Computed values

Formula; Space group; System; Method; Phonon-limited resistivity at 300 K [μΩ cm]
CsCl-type YCu; -; -; r2SCAN; 19.0
SrAlSi; P4/nmm; on the lattice of CaAlSi; PBEsol; 29.7
TbNi4Si; Cmmm; -; r2SCAN; 15.0
BaZr2As2; I4/mmm; -; PBEsol; 48.5